{"compound": "PtY2Te", "system": "(11-20)-oriented film, ca. 10 Å thick, in the ordered crystal's own setting, outermost Pt sites occupied by Pd", "method": "PBEsol", "mean distance to the nearest neighbour [Å]": 2.816, "height between the outermost atoms [Å]": 8.623, "distance from a replaced site to the nearest atom of the rest of the film [Å]": 2.787}
{"compound": "Ni2TiSi3(101)", "space_group": "I4/mmm", "system": "3.7 Å thick", "method": "r²SCAN", "mean distance to the nearest neighbour [Å]": 2.274, "distance between the film's outermost nuclei [Å]": 3.443, "shortest distance between two atoms [Å]": 2.228}
{"compound": "VRuPtAu", "space_group": "Pmmm", "method": "r²SCAN", "remark": "doubtful", "mean distance to the nearest neighbour [Å]": 2.717, "mean distance from Pt to its 12 nearest neighbours [Å]": 2.766, "mean distance from Au to its 12 nearest neighbours [Å]": 2.766}
{"compound": "RhCu2In", "space_group": "P4/mmm", "system": "+2.4% uniaxial strain along [001], other dimensions held", "method": "r²SCAN", "mean distance to the nearest neighbour [Å]": 2.684, "shortest distance from Cu to its first shell of neighbours [Å]": 2.684, "longest distance from Cu to its first shell of neighbours [Å]": 2.768}
{"compound": "AgNi2IO6", "space_group": "R3", "system": "+2% biaxial strain in the (0001) plane, other dimensions held", "method": "HSE06", "remark": "not the ground state", "mean distance to the nearest neighbour [Å]": 1.972, "shortest distance from Ni to its first shell of neighbours [Å]": 2.043, "longest distance from Ni to its first shell of neighbours [Å]": 2.241}
{"compound": "ScTaO4", "space_group": "C2/c", "system": "on the lattice of YTaO4", "method": "PBEsol", "mean distance to the nearest neighbour [Å]": 1.979, "mean distance from the Sc site to its 8 nearest neighbours [Å]": 2.348}
{"compound": "MoTaTi2GeSi", "space_group": "Pm", "system": "applied [001]–[010] shear of +3.6%", "method": "r²SCAN", "mean distance to the nearest neighbour [Å]": 2.538, "shortest distance from Ta to its first shell of neighbours [Å]": 2.608, "longest distance from Ta to its first shell of neighbours [Å]": 2.743}
{"compound": "NiCuLaGe2", "space_group": "I-4m2", "system": "in the LaCuAuGe2 lattice", "method": "r²SCAN", "mean distance to the nearest neighbour [Å]": 2.653, "mean distance from the Ni site to its 4 nearest neighbours [Å]": 2.476}
{"compound": "MnF3", "space_group": "C2/c", "system": "AFM ↑↑↓↓", "method": "PBEsol", "mean distance to the nearest neighbour [Å]": 1.910}
{"compound": "TiNaCs2Br6(110)", "space_group": "Fm-3m", "system": "11.5 Å thick", "method": "r²SCAN", "mean distance to the nearest neighbour [Å]": 2.842, "distance between the film's outermost nuclei [Å]": 11.40, "shortest distance between two atoms [Å]": 2.493}
{"compound": "CuPt5P", "space_group": "P4/mmm", "system": "+1.5% biaxial (001) strain at constant perpendicular cell length", "method": "r²SCAN", "mean distance to the nearest neighbour [Å]": 2.544, "shortest distance from Cu to its first shell of neighbours [Å]": 2.779, "longest distance from Cu to its first shell of neighbours [Å]": 2.809}
{"compound": "AuIr2La3Mg3(10-10)", "space_group": "P-62m", "system": "19.6 Å thick", "method": "r²SCAN", "mean distance to the nearest neighbour [Å]": 2.828, "distance between the film's outermost nuclei [Å]": 18.93, "shortest distance between two atoms [Å]": 2.646}